Simulation summary

Formula	Space group	Case	observed	Functional	Result
IrFeTi2(110) surface	Fm-3m, #225	4.3 Å film	-	DFT (LDA)	net magnetic moment μ 0.00 Bohr magnetons per atom
beta-gallium oxide	C2/m, #12	-	static permittivity = 10.2 (β, 297 K, at 5 to 500 kHz)	DFT-r2SCAN	average total dielectric constant (electronic + ionic) 10.6; mean polar phonon frequency 73 meV; mean phonon energy 50 meV
BaRh6Ge3Si	P-6m2	-	-	DFT-r2SCAN	avg. Bader vol. (Ba) 21.4 Å^3; avg. Bader vol. (Rh) 16.7 Å^3; avg. Bader vol. (Ge) 14.2 Å^3; avg. Bader vol. (Si) 9.7 Å^3
ZnGeSiO5	P1, #1	-	-	DFT-r2SCAN	volume 11.4 Å³ per atom